* Ca3Co16MnO32 [P1]: r²SCAN+U (remark: the magnetic order is undecided) total magnetic moment 7.00 μB per formula unit
* rock-salt CaO [Fm-3m]: r2SCAN total magnetic moment 0.00 μB per formula unit
* K2VI5 [C2]: r²SCAN+U+rVV10 total magnetic moment 0.00 μB per formula unit
* Bi2GaAsTe6 [P3m1]: r²SCAN+rVV10 total magnetic moment 0.00 μB per formula unit
* Nb7Ge [Pm-3]: r2SCAN total magnetic moment 0.00 μB per formula unit
* La2Fe2Al2C [C2/m]: r2SCAN total magnetic moment 0.00 μB per formula unit
* LaScMgZn [P4mm]: r2SCAN total magnetic moment 0.3 μB per formula unit
* orthorhombic Cs2MoO4: r²SCAN+U total magnetic moment 0.00 μB per formula unit
* KMnCl3 [P4/mbm]: SCAN+rVV10 (remark: not the ground state) total magnetic moment 5.0 μB per formula unit
* Mg15PbB144N16 [R3m]: r2SCAN total magnetic moment 0.00 μB per formula unit
* SrMgCoGa2 [P4/mmm]: HISS (remark: doubtful; another spin order may be lower) total magnetic moment 1.17 μB per formula unit
* Tl2Ca2O5 [Cmcm]: r2SCAN total magnetic moment 0.00 μB per formula unit
* VOF [Cmmm]: r²SCAN+rVV10 (remark: the magnetic order is undecided) total magnetic moment 2.00 μB per formula unit
* SrRhSnF [P4/nmm]: r2SCAN total magnetic moment 0.00 μB per formula unit
* Rb2NiH2 [I4/mmm]: r2SCAN total magnetic moment 0.00 μB per formula unit
* NaLi4CuSb2 [Cc]: r2SCAN total magnetic moment 0.00 μB per formula unit
* LaPtSb [F-43m]: PBE total magnetic moment 0.00 μB per formula unit
* Cs2GeCl4 [P21212]: r²SCAN+rVV10 total magnetic moment 0.00 μB per formula unit
* Mn6AlSnC2 [P4/mmm]: LDA (VWN) (remark: another spin order may be lower) total magnetic moment 6.7 μB per formula unit
* LaNiB [P2_1/c]: r2SCAN total magnetic moment 0.00 μB per formula unit
* SrCa2In2N4 [C2/m]: HSE06 total magnetic moment 0.00 μB per formula unit
* YBiO4 [P2/c]: r²SCAN+rVV10 total magnetic moment 0.00 μB per formula unit
* TiCuAg [I4mm]: HSE06 (remark: another spin order may be lower) total magnetic moment 0.64 μB per formula unit
* Sr3ScInSb4 [Cc]: r2SCAN total magnetic moment 0.00 μB per formula unit